At the PBEsol level, rhombohedral LiLuS2 [R-3m, no. 166] shows a zero-frequency electronic refractive index (directional average) of 2.514 and an optical anisotropy Δn (ne − no) of -0.263.